- LuV0.25Fe0.75O3 (Pnma), random solid solution: r2SCAN+U formation energy -2.94 eV per atom
- Ag2GaS3 (Cc), Se substituting for S (site 3 of 3), 1 in 24: LDA density of states within about 0.4 eV of the Fermi level 0.510 states/eV per atom
- Ti6CuSb2 (P-62m): r²SCAN field gradient Vzz (Cu) 0.55 ×10²¹ V/m², field gradient's asymmetry (Cu) 0.14, quadrupole coupling size (Cu) 2.92 MHz, highest NQR line (Cu) 1.47 MHz, field gradient Vzz (Sb) 6.32 ×10²¹ V/m², field gradient's asymmetry (Sb) 0.00
- Ba2InAl3 (Cm): HSEsol calculated band gap 0.00 eV
- Pb2MnNpO6 (P21/c): r2SCAN+U energy above hull 73 meV/atom, density 9.36 g/cm³
- KRbCd2Sb2Cl12 (C2): HSE calculated band gap 4.34 eV
- K2NaInP2 (Ibam): r2SCAN+rVV10 electron mass (along c) 0.19 m_e, electron mass (along a) 0.21 m_e, electron mass (along b) 0.21 m_e
- Ge17Si41Te42 glass (at.%): r2SCAN+rVV10 (remark: a learned potential made the glass) density 4.40 g/cm³
- Hf2ON2 (C2): r²SCAN mean electron effective mass 1.60 electron masses
- SrMgPt2Sn (I-4m2): r²SCAN nearest neighbours (Pt–Pt) 2.65 Å, nearest neighbours (Mg–Pt) 2.70 Å, nearest neighbours (Pt–Sn) 2.70 Å, nearest neighbours (Sr–Pt) 3.35 Å
- BaIn3Bi2 (C2/m): r2SCAN+rVV10 states at Fermi level with spin-orbit coupling 0.51 per eV per atom
- Y2PdZn3 (Pmm2): r²SCAN interband ε2 (3 eV) 4.6, interband ε2 (5 eV) 7.2
- Ti2AlN MAX phase, substitutional silicon impurity at the aluminum site, 25% Si: optB88-vdW density of states within about 0.4 eV of the Fermi level 0.451 states/eV per atom
- Mn3Ti5O16 (Cm): HSE calculated band gap 3.44 eV
- Ba4PaN4 (C2/m): r2SCAN+rVV10 formation energy -1.12 eV per atom
- Sc2Se3 (R-3m): r2SCAN+rVV10 electron density of states mass 2.0 m_e, effective density of conduction states at 300 K 7e+19 per cm³, distance to the next conduction band 0.79 eV, hole mass 0.61 m_e, hole density of states mass 2.4 m_e, effective density of valence states at 300 K 9.3e+19 per cm³